monoclinic NbOCl3·H2O (P21/m, #11), window: 600 1400
functional: r²SCAN
dominant Raman peak position (600–1400 cm⁻¹ window): 698 cm-1
Raman efficiency of the most intense line between 600 and 1400 cm⁻¹: 1862.2 10⁻⁹ per cm and steradian
combined scattering efficiency of all Raman peaks from 600 to 1400 cm⁻¹ (longitudinal optical phonons omitted): 1864.7 10⁻⁹ per cm and steradian
fraction of the full spectrum's integrated Raman intensity due to the strongest line from 600 to 1400 cm⁻¹: 57 %
highest Γ-point phonon frequency without LO–TO splitting: 3634 cm-1